First-principles data

A neutral N vacancy in TaON in C2/m (site 4i at 0.26 0 0.15, N-rich) was studied in DFT-r2SCAN, where its formation energy before relaxation equals 4.13 eV.

Within DFT-r2SCAN, the AlTa4GeC2 (10-11) surface in P-6m2 (outermost layer half a plane of C, subsurface Ge) is found to have a workfunction of 4.18 eV.

The (001) surface of CrB-type SrGe in Cmcm (6.2 Å film) was studied in DFT-PBEsol, where its computed band gap equals 0.00 eV.

Within DFT-r2SCAN, LiVTe2 in C2/m is found to have an unscreened Drude plasma energy of 1.76 eV, a lowest unscreened intraband plasma energy over electric-field directions of 0.99 eV, a position of the lowest plasmon resonance of 16.89 eV, an absorptance averaged over the solar spectrum in the opaque limit of 67 %, a luminous transmittance T_lum for a 10 nm thin film of 46 % and a width of the photon-energy range with hyperbolic dispersion of 0.00 eV.

Within r2SCAN+U, double perovskite Ti2MnCaO6 in P4_2mc is found to have a calculated density of 4.41 g/cm³ and a signed distance to the hull of all other phases (positive above) of 14 meV atom⁻¹.

calcium platinum germanide (CaPtGe) in P2_1/c was studied in DFT-r2SCAN, where its Vzz at the Ca nucleus equals -1.28 ×10²¹ V/m², its EFG asymmetry parameter η at the Ca site equals 0.35, its magnitude of e²qQ/h at the Ca site equals 1.26 MHz, its maximum calcium nuclear quadrupole resonance (NQR) frequency equals 0.267 MHz, its Vzz at the Ge nucleus equals -7.68 ×10²¹ V/m² and its EFG asymmetry parameter η at the Ge site equals 0.90.

Within r2SCAN shifted to the HSE06 gap with spin–orbit coupling, rubidium bismuth vanadium oxide (Rb3BiV2O8) in P-3m1 is found to have a threshold energy for direct absorption of 1 per micrometer of 4.18 eV, a computed optical absorption onset relative to Eg of 0.02 eV, a threshold energy for direct absorption of 10 per micrometer of 4.18 eV, a direct-transition absorption coefficient α(589 nm) of 0.00 per μm and an ideal solar cell efficiency for a 0.5 μm thick absorber with direct absorption only of 0.0 %.

Within DFT-r2SCAN, an isolated Cu impurity in vanadium nitride (V8N) in P4_2/mnm (remark: it replaces V; with a chemical potential of -0.03 eV for the replaced atom) is found to have an enthalpy of solution from the pure element of 0.62 eV.